Simulation summary

HgNi in Pm-3m by PET-MAD-S 1.6 (machine-learned potential) => unit-cell volume (2 atoms) 30.15 Å³